First-principles data

Calculations on Ba3VO3(BO3) (P-1) with r2SCAN+U yield a unit cell volume of 363.7 Å³ and a number of atoms in the cell of 22. With r2SCAN+rVV10, we obtain for BS3SbSe (P2_1/c, No. 14) a unit cell volume of 571.9 Å³ and a number of formula units Z of 4. Calculations on CuP3 (I-42d, No. 122) with r²SCAN yield a volume of the conventional unit cell (Z = 4) of 273.4 Å³. Calculations on K4Cu3Ag (Pmm2) with GGA-PBEsol yield a volume of the conventional unit cell (Z = 1) of 253.1 Å³. Calculations on InGa2Al3As2P4 (Cm) with PET-OMat-S (machine-learned potential) yield a conventional cell volume of 543.1 Å³, a number of formula units Z of 2 and a volume per atom of 22.63 Å³. Calculations on N2SeZr2 (Immm, No. 71) with r²SCAN yield a unit cell volume of 179.9 Å³, a number of formula units Z of 2 and a volume per atom of 17.99 Å³. Calculations on CdHg4SeTe4 (Imm2, No. 44) with Stillinger-Weber (force field) yield a unit cell volume of 649.9 Å³ and a number of formula units Z of 2. Calculations on CrPdSe3 (P-31m, No. 162) with r2SCAN+rVV10 yield a conventional cell volume of 199.2 Å³, a number of atoms in the cell of 10 and a volume per atom of 19.92 Å³. Calculations on Ir2NbO8Ti (Imm2, No. 44) with GGA-PBEsol yield a volume of the conventional unit cell of 262.1 Å³ and a number of formula units Z of 2. Calculations on Au2K2Na (P4_2/mnm, No. 136) with r²SCAN yield a unit cell volume (Z = 4) of 630.8 Å³ and a volume per atom of 31.54 Å³. With r²SCAN, we obtain for Al4S7Sn (Pmn2_1, No. 31) a unit cell volume of 572.6 Å³, a number of formula units Z of 2 and a volume per atom of 23.86 Å³. With SevenNet-l3i5 (machine-learned potential), we obtain for Ag4BaPd2 (I4/mmm, No. 139) a volume of the unit cell (14 atoms) of 291.2 Å³.